Computed values

| crystal | space group | case | functional | remark | result |
|---|---|---|---|---|---|
| Nb3Si0.5B1.5 | P4/mbm | random alloy | r2SCAN | - | mean nearest neighbour distances (Si–Si) 2.25 Å; mean nearest neighbour distances (Si–B) 2.11 Å; mean nearest neighbour distances (B–B) 1.90 Å |
| MgPt₄Cu₃ | Pmma | - | r2SCAN | - | permittivity at 633 nm (ε1) -7.4; permittivity at 633 nm (ε2) 19 |
| Sr₃Pu₂HfAs₆ | C2/m | - | r2SCAN+rVV10 | - | formation energy -1.33 eV per atom |
| La₃ZnO | Pm3̄m | - | HSE06 | doubtful: it includes the strain energy of another functional's geometry | formation energy -1.31 eV per atom |
| Pt₂CuIn₄ | R3̄m | - | r2SCAN | - | interband ε2 (0.5 eV) 84; interband ε2 (0.75 eV) 56; interband ε2 (1 eV) 30; interband ε2 (1.25 eV) 18; interband ε2 (1.5 eV) 13; interband ε2 (2 eV) 11 |
| Ti₃Al(0001)/As(0001) interface | - | - | r2SCAN+rVV10 | - | work of separation 2.35 J/m²; shortest distance across 2.41 Å; contact potential -0.09 eV |
| Ta2Pt3S8 | Pbam | at 300 K | r2SCAN | - | lattice thermal conductivity (a) 4.6 W/(m K); lattice thermal conductivity (b) 3.2 W/(m K); lattice thermal conductivity (c) 39 W/(m K) |
| V₂Mn₃Si | Cmmm | - | r2SCAN | - | formation energy -0.32 eV per atom |